DFT results

crystal  symmetry  method  E_f [eV atom⁻¹]
CuSeF  C2/m  r²SCAN+D3(BJ)  -0.7